## Zr$_2$Si(101) on AlN(10$\bar{1}$0)
r2SCAN+rVV10 with HSE06 band edges results
remark: this method failed a lab check: a barrier's change between two metals on one substrate
Schottky barrier Φ$_n$: 2.50 eV
Schottky barrier Φ$_p$: 3.14 eV

## TiICl$_2$ [Amm2]
r2SCAN+U+rVV10 results
ΔE$_{hull}$: 45 meV atom⁻¹
ρ: 3.37 g/cm³
SOC-corrected formation energy: -1.527 eV per atom

## cubic In$_2$O$_3$, Be-on-In substitution (BeIn)
PBE0 results
trap level E$_t$ − E$_v$ (−/0): 1.53 eV

## PbGe$_2$Si$_2$ [Imm2]
DFT-HSE06 results
remark: doubtful
calculated electronic band gap: 0.2 eV